Simulation summary

Pd$_4$FeV [Pmmm, orthorhombic] by r2SCAN meta-GGA -> mean atoms-in-molecules (AIM) charge on V 1.20 e, mean atoms-in-molecules (AIM) charge on Fe 0.73 e, mean atoms-in-molecules (AIM) charge on Pd -0.48 e
MoCo$_4$Nb [C2/m, monoclinic] by MACE-MPA-0 (machine-learned potential) -> Hill-averaged shear modulus G$_H$ 65.55 GPa, VRH Young's modulus 176.8 GPa, Poisson's ratio (Voigt–Reuss–Hill average) 0.349, polycrystalline longitudinal sound velocity 5.539 km/s, S-wave velocity of the polycrystalline material 2.668 km/s, Θ$_D$ (elastic) 382.1 K
Rb2CuPuBr6 [C2/m] by r²SCAN+rVV10 -> electron effective mass m$_e$* along the b direction 13 m₀, electron effective mass along the c axis 13 m₀
CuFe5(PO4)6 [R3] by r²SCAN+U -> K$_0$ 152 GPa
Sc$_5$AsSe$_5$ [C2/m, monoclinic] by r2SCAN meta-GGA -> bare Drude plasma energy 3.46 eV, minimum unscreened ħω_p over polarizations 2.96 eV, ħω of the lowest plasmon 1.31 eV, width Δ(ħω) of the transparency band above the plasmon 0.00 eV, solar absorptivity of the opaque material 65 %, VLT (10 nm film) 67 %
Au$_6$MgCa [Pmm2, orthorhombic] by r2SCAN meta-GGA -> EFG tensor eigenvalue V$_{zz}$ for Ca 0.74 ×10²¹ V/m², EFG asymmetry parameter η at the Ca site 0.56, modulus of the calcium nuclear quadrupole coupling e²Qq/h 0.728 MHz, highest NQR transition frequency for Ca 0.151 MHz, EFG tensor eigenvalue V$_{zz}$ for Mg 0.11 ×10²¹ V/m², EFG asymmetry parameter η at the Mg site 0.58
rhombohedral perovskite lanthanum cobaltite by r²SCAN+U -> d$_{NN}$(Co–O) 1.93 Å, d$_{NN}$(La–O) 2.44 Å
BeMnGa4Se8 [P-4] by r2SCAN meta-GGA -> E above hull 11 meV per atom, cohesive energy per atom 3.53 eV/atom, volumetric mass density 4.87 g cm⁻³
BaN$_3$Cl [P2$_1$/m, monoclinic] by r2SCAN meta-GGA -> mean atoms-in-molecules (AIM) charge on Ba 1.64 e, mean atoms-in-molecules (AIM) charge on N -0.28 e, mean atoms-in-molecules (AIM) charge on Cl -0.80 e
GeSb$_2$Se$_4$ [R3m, rhombohedral], negative charge carriers (e⁻) by HSE06 with spin–orbit coupling -> Seebeck coefficient at room temperature and a carrier concentration of 1e+18 cm⁻³ -86 uV/K, Seebeck coefficient at room temperature and a carrier concentration of 1e+19 cm⁻³ -106 uV/K, Seebeck coefficient at room temperature and a carrier concentration of 1e+20 cm⁻³ -61 uV/K
V$_2$LiSe$_4$ [C2/m, monoclinic] by r2SCAN meta-GGA -> modulus of the vanadium nuclear quadrupole coupling e²Qq/h 3.79 MHz, highest NQR transition frequency for V 0.746 MHz
ZnMgTe$_2$ [Pmc2$_1$, orthorhombic] by r²SCAN+rVV10 -> calculated E$_g$ 2.2 eV
SnAg$_2$Ba$_2$ [C2/c, monoclinic] by r2SCAN meta-GGA -> elastic constant C$_{44}$ 21.1 GPa, elastic constant C$_{55}$ 19.7 GPa, elastic constant C$_{66}$ 13.0 GPa, elastic constant C$_{15}$ -1.4 GPa, elastic constant C$_{25}$ 3.7 GPa, elastic constant C$_{35}$ -1.0 GPa
Bi$_2$Si$_3$O$_9$ [P6$_3$/m, hexagonal], point defect H$_\text{i}$ by DD-RSH-CAM -> charge-state transition level (1+/1-) referenced to the VBM 4.79 eV, charge-state transition level (1+/1-) under the CBM 1.85 eV
Al$_2$InKTe$_4$ [I422, tetragonal] by r2SCAN meta-GGA -> conduction-band effective mass 0.48 m₀
Rb3Co(CN)6 [P21/c] by r2SCAN meta-GGA -> elastic constant C$_{46}$ -0.4 GPa
BiCoO3 [Pnma] by DFT (PBEsol) -> density of states within about 0.4 eV of the Fermi energy 0.527 states/eV per atom
melt-quenched amorphous Si$_{0.79}$B$_{0.11}$Al$_{0.1}$O$_{1.45}$N$_{0.297}$ by r²SCAN+rVV10 (remark: a learned potential made the glass) -> gravimetric density 2.369 g cm⁻³, Young's modulus E 88.378 GPa, average cation CN 3.866, mean bond distance 1.635 Å, per-atom formation energy -2.547 eV/atom
Cs2(UO2)2(SO4)3 [P-421m] by r2SCAN meta-GGA -> EFG tensor eigenvalue V$_{zz}$ for U 101 ×10²¹ V/m², EFG asymmetry parameter η at the U site 0.05
Al$_3$Rh$_2$Mn [P4/mmm, tetragonal] by vdW-DF-cx -> net magnetic moment μ 0.4 μ_B/atom
VZrCa$_2$O$_6$ [P2$_1$/c, monoclinic] by r²SCAN+U -> electron effective mass for density of states calculations 1.9 m₀, N$_C$ (300 K) 6.5e+19 cm⁻³, E(next same-spin CB) − E(lowest CB) 0.00 eV, energy of the opposite-spin conduction band minimum above the CBM 0.68 eV, hole effective mass 6.8 m₀, m$_{dh}$* 6.5 m₀
ScGa7N8 [Cm], N on Ga's site, site 4b at 0.34 0.25 0.17 by r²SCAN with HSE06 band edges (remark: further charges may be stable) -> number of unpaired electrons (q = +2) 0.00, number of unpaired electrons (q = +1) 1, number of unpaired electrons (q = 0) 0.00, number of unpaired electrons (q = -1) 1
Ga$_3$Ru$_4$Sc$_2$ [C2/m, monoclinic] by r2SCAN meta-GGA -> elastic constant C$_{46}$ 5.0 GPa
PdBa$_3$Na$_2$ [Cmmm, orthorhombic] by r2SCAN meta-GGA -> interband ε$_2$ at 0.5 eV 37, interband ε$_2$ at 0.75 eV 25, interband ε$_2$ at 1 eV 21, interband ε$_2$ at 1.25 eV 22, interband ε$_2$ at 1.5 eV 14, interband ε$_2$ at 2 eV 5.7
PdPtFe$_2$ [P4/mmm, tetragonal], +0.8% biaxial strain in the (001) plane by HSE06 hybrid DFT -> lowest zone-center optical phonon frequency (negative if imaginary) 126.6 cm^-1
GaInS$_2$Se [Cm, monoclinic], +1.5% biaxial strain in the (001) plane by DFT (PBEsol) (remark: without LO-TO splitting) -> highest optical phonon frequency at Γ 318 cm^-1
GaZn$_2$Rh$_4$Zr (101) surface [P4/mmm, tetragonal], Rh-terminated, with ZrGa beneath by r2SCAN meta-GGA -> vacuum work function 4.1 eV
VAlAc$_3$S$_7$ [P6$_3$, hexagonal] by r2SCAN meta-GGA -> mean atoms-in-molecules (AIM) charge on Al 2.35 e, mean atoms-in-molecules (AIM) charge on Ac 2.11 e, mean atoms-in-molecules (AIM) charge on V 1.27 e, mean atoms-in-molecules (AIM) charge on S -1.42 e
MnZn$_2$F$_6$ [R3, rhombohedral] by HSE06 hybrid DFT -> calculated E$_g$ 4.1 eV
Mn$_3$CrP$_6$O$_{24}$ [R3, rhombohedral] by r²SCAN+U -> EFG tensor eigenvalue V$_{zz}$ for Cr -0.30 ×10²¹ V/m², EFG asymmetry parameter η at the Cr site 0.00, modulus of the chromium nuclear quadrupole coupling e²Qq/h 1.07 MHz, highest NQR transition frequency for Cr 0.537 MHz
YHSe [P$\bar{6}$m2, hexagonal] by r2SCAN meta-GGA -> effective e$_{33}$ along the optimum direction 0.30 C m⁻², maximum longitudinal piezoelectric strain coefficient 2.3 pC/N, largest shear piezoelectric modulus d 4.7 pC/N, absolute value of the hydrostatic piezoelectric modulus d$_h$ 0.0 pC/N, largest longitudinal piezoelectric voltage constant 19.7 mV m/N, maximum thickness-mode electromechanical coupling coefficient k_t² 0.4 %
WTa$_4$Ti [C2/m, monoclinic] by r2SCAN meta-GGA -> L* 74, a* 4, b* value 1, C* value in CIELAB color space 4